First-principles data

FeAs2O6 (space group C2/m, No. 12)
functional: r²SCAN+U
electron effective mass: 0.37 m_e

BaRu2Si2 (space group Fddd, No. 70)
functional: r2SCAN
interband part of Im ε(ω) at a photon energy of 0.5 eV: 38
interband part of Im ε(ω) at a photon energy of 0.75 eV: 27
interband part of Im ε(ω) at a photon energy of 1 eV: 23
interband part of Im ε(ω) at a photon energy of 1.25 eV: 17
interband part of Im ε(ω) at a photon energy of 1.5 eV: 14
interband part of Im ε(ω) at a photon energy of 2 eV: 14

NaTaOCl4 (space group C2, No. 5), -0.8% biaxial strain in the (100) plane
functional: MACE-MPA-0+D3(BJ) (machine-learned potential)
remark: without LO-TO splitting
ω_max(Γ): 527 cm^-1

AuCu3-type HoGa3
functional: r2SCAN
maximum phonon energy: 24 meV

amorphous aluminum-oxygen (40 at.% Al and 60 at.% O), zinc on the aluminum site (Zn_Al), mean over sites
functional: HSE06
remark: this method missed its lab check; a learned potential made the glass; only 2 of 6 sites gave a value
-1 → 0 charge transition level above the valence band top, atoms fixed in the relaxed structure of charge state -1: 0.06 eV
vertical trap depth below the conduction band edge for q = -1 → 0: 5.35 eV

Ta6W2Mo (space group C2/m)
functional: r2SCAN
tantalum 5d occupation number per atom: 4.0
mean energy of the filled tantalum 5d states measured from the Fermi level: -1.95 eV
tungsten 5d occupation number per atom: 5.0
mean energy of the filled tungsten 5d states measured from the Fermi level: -2.11 eV
molybdenum 4d occupation number per atom: 5.3
mean energy of the filled molybdenum 4d states measured from the Fermi level: -2.15 eV

Cr2N (space group P21/c)
functional: HSE06
calculated min. direct gap: 1.00 eV

SrGa2Si2O8 feldspar
functional: r2SCAN
calculated min. direct gap: 4.71 eV